First-principles data

formula, symmetry, functional, result
K2AgOI, P4/mmm, r²SCAN, cell volume V 132.4 Å³; number of atoms in the cell 5; volume per atom 26.48 Å³
orthorhombic Pt4NiAl2Co3, "Amm2, No. 38", MACE-MPA-0 (machine-learned potential), unit cell volume 269.7 Å³; number of atoms in the cell 20
tetragonal BaRu2BiP, "I4mm, No. 107", PBEsol, unit cell volume 223.7 Å³; number of atoms in the cell 10
triclinic Al2Cl2IBr3, "P1, No. 1", r²SCAN+D3(BJ), cell volume 220.5 Å³; number of atoms in the cell 8
hexagonal Mo2AlN, "P6_3/mmc, No. 194", r²SCAN, cell volume V 101.7 Å³; number of formula units Z 2; volume per atom 12.72 Å³
trigonal LiScCo2Sn2, "P-3m1, No. 164", r²SCAN, cell volume V (6 atoms) 104.4 Å³
trigonal In5AlAs6, "P31m, No. 157", PET-OMat-S (machine-learned potential), volume of the conventional unit cell 342.1 Å³; number of atoms in the cell 12; volume per atom 28.51 Å³
cubic InAl3Sb4, "P-43m, No. 215", r²SCAN, unit-cell volume (8 atoms) 246.1 Å³
tetragonal LaAgGa6, "P4/mmm, No. 123", WC, volume of the unit cell 156.4 Å³; number of atoms in the cell 8
Ta2NbW5, P-4m2, PBEsol+SOC, conventional cell volume 129.6 Å³; number of formula units Z 1; volume per atom 16.20 Å³
Sr3Pt3Bi4, I-43d, r²SCAN+rVV10, conventional cell volume 1092 Å³; number of formula units Z 4; volume per atom 27.31 Å³
GaAl2In2BP6, Cm, HSE06, cell volume V (Z = 2) 486.9 Å³; volume per atom 20.29 Å³
IrGa2, P-62m, HSE06, volume of the conventional unit cell (Z = 3) 132.9 Å³
monoclinic Ca4Mg2SbAsBi2, "Cm, No. 8", PET-MAD-S 1.6 (machine-learned potential), unit-cell volume 585.8 Å³; number of atoms in the cell 20
monoclinic Mg2Ge2AsP3, "C2, No. 5", r²SCAN, unit cell volume 362.7 Å³; number of atoms in the cell 16; volume per atom 22.67 Å³
monoclinic B2S3, -, r²SCAN+rVV10, cell volume (Z = 8) 787.6 Å³; volume per atom 19.69 Å³
monoclinic BaSeO3, "P2_1/m, No. 11", r²SCAN, unit-cell volume (10 atoms) 174.9 Å³; volume per atom 17.49 Å³
GaP, R-3m, GFN1-xTB (tight binding), "unit cell volume (hexagonal axes, Z = 6) 282.7 Å³; volume per atom 23.56 Å³"
ZrI3, Pmmn, vdW-DF2, unit cell volume 686.6 Å³; number of formula units Z 4
rhombohedral Li2Ca4AgCd, "R-3m, No. 166", PBE, cell volume V (hexagonal axes) 668.9 Å³; number of atoms in the cell 24
spinel ZnIn2O4, -, MACE-MPA-0 (machine-learned potential), cell volume 740.2 Å³; number of formula units Z 8
monoclinic Mg2AlGa3O8, "Cm, No. 8", MACE-MPA-0+D3(BJ) (machine-learned potential), unit-cell volume 259.6 Å³; number of atoms in the cell 28
rhombohedral ThIr3, "R-3m, No. 166", r²SCAN, "unit cell volume (hexagonal axes, 36 atoms) 658.1 Å³"
hexagonal PaO2Cl, "P6_3/mmc, No. 194", r²SCAN+rVV10, unit-cell volume (Z = 2) 134.9 Å³
In11Ga12Ge2P23, Pm, r²SCANh, volume of the conventional unit cell 1089 Å³; number of atoms in the cell 48
O3-NaRhO2, -, PBEsol, "unit cell volume (hexagonal axes, 12 atoms) 129.2 Å³; volume per atom 10.77 Å³"
rhombohedral CsNaH2, "R3m, No. 160", PBEsol, volume of the conventional unit cell (hexagonal axes) 253.6 Å³; number of formula units Z 3
tetragonal LaScPt2Zn, "I-4m2, No. 119", r²SCAN, conventional cell volume 208.7 Å³; number of formula units Z 2
orthorhombic TiO2, "Pnma, No. 62", PBE, unit cell volume (Z = 4) 204.0 Å³; volume per atom 17.00 Å³
Nb2CSn MAX phase, -, PBEsol, unit cell volume 123.8 Å³; number of atoms in the cell 8
Rb3SbF6, R3, HSE06, "conventional cell volume (hexagonal axes, 30 atoms) 643.7 Å³; volume per atom 21.46 Å³"
cubic HgAl2, "Fm-3m, No. 225", HSE12+SOC, unit cell volume 239.4 Å³; number of formula units Z 4